DFT results

PET-OMAD-S (machine-learned potential) run on chalcopyrite copper gallium sulfide finished: conventional cell volume = 292.3 Å³, number of atoms in the cell = 16, volume per atom = 18.27 Å³
r2SCAN+rVV10 run on LaCo2As3 (P-1) finished: volume of the unit cell (72 atoms) = 1338 Å³
AM05 run on Co₆In₂CN (Fm3̄m) finished: unit cell volume (40 atoms) = 433.4 Å³, volume per atom = 10.84 Å³
PET-OMAD-S (machine-learned potential) run on CsK₂I₃ (P3̄m1) finished: unit cell volume (6 atoms) = 281.0 Å³, volume per atom = 46.83 Å³
optB88-vdW run on HgIn₂Te₂Se₂ (P2) finished: conventional cell volume (7 atoms) = 236.5 Å³
PBEsol run on Y₂Co₂Ga (Cmmm) finished: volume of the conventional unit cell = 183.0 Å³, number of formula units Z = 2
r2SCAN+rVV10 run on NaSc₃₆As₃₂Te₈ (R3̄m) finished: unit cell volume (hexagonal axes, Z = 3) = 5121 Å³, volume per atom = 22.17 Å³
r²SCAN run on LaPt2Ga2 (I4/mmm) finished: unit cell volume = 198.4 Å³, number of formula units Z = 2